Calculated properties

chromium fluoride CrF₅ in C2/m, no. 12, with the lattice vectors of MoF₅ / HSE06+D3(BJ) / maximum local spin moment: 1.046 μ_B
α-Li₂O, free holes / r²SCAN + SOC / Seebeck coefficient S at T = 900 K and doping concentration 1e+18 cm⁻³: 882 μV K⁻¹ / Seebeck coefficient S at T = 900 K and doping concentration 1e+19 cm⁻³: 684 μV K⁻¹ / Seebeck coefficient S at T = 900 K and doping concentration 1e+20 cm⁻³: 485 μV K⁻¹ / Seebeck coefficient S at T = 900 K and doping concentration 1e+21 cm⁻³: 290 μV K⁻¹
Ga2 S2 Te1 in I4₁md, no. 109, evaluated at temperature T = 600 K / r²SCAN+rVV10 / median mean free path of heat carriers: 77 nm / median vg of heat-carrying phonons: 2.0 km s⁻¹ / median relaxation time τ of the heat carriers: 29 ps
spinel MgIn₂S₄ / r²SCAN / Bader partial charge averaged over Mg sites: 1.68 e / Bader partial charge averaged over In sites: 1.48 e / Bader partial charge averaged over S sites: -1.16 e
strontium bismuth oxide Sr₄Bi₂O in P2₁/m, no. 11, free holes / r²SCAN + SOC (remark: The undoped crystal's own electrons and holes change the coefficient by 10 μV/K or more up to 10¹⁹ per cm³ at 600 K and up to 10²⁰ at 900 K, and the second set's often at heavier doping and lower temperature too. Those values, of which some even have their sign reversed, hang on the gap, and on giving electrons and holes the same relaxation time. r2SCAN usually makes a gap too narrow. HSE06 gives these bands a gap of 0.14 eV) / Seebeck coefficient S at T = 300 K and doping concentration 1e+18 cm⁻³: 332 μV K⁻¹ / Seebeck coefficient S at T = 300 K and doping concentration 1e+19 cm⁻³: 178 μV K⁻¹ / Seebeck coefficient S at T = 300 K and doping concentration 1e+20 cm⁻³: 80 μV K⁻¹ / Seebeck coefficient S at T = 300 K and doping concentration 1e+21 cm⁻³: 26 μV K⁻¹
silver copper fluoride Ag₄CuF₇ in P1̄, no. 2 / r²SCAN+U / energy above hull (E_hull): 22 meV per atom / calculated density: 6.29 g/cm^3
Mg₂ScPb intermetallic in P4/mmm, no. 123 / rVV10 / softest optical mode frequency at q = 0 (negative if unstable): 117.4 cm⁻¹
titanium tin sulfide TiSnS₄ in P2/m, no. 10 / r²SCAN+rVV10 / onset of interband transitions: 1.02 eV / solar-weighted absorptance of an optically thick sample: 66 % / visible light transmittance of a 10 nm film: 43 % / width of the energy range where the principal components of Re ε differ in sign: 0.00 eV / mean imaginary part of the interband dielectric function from 800 to 2500 nm: 3.6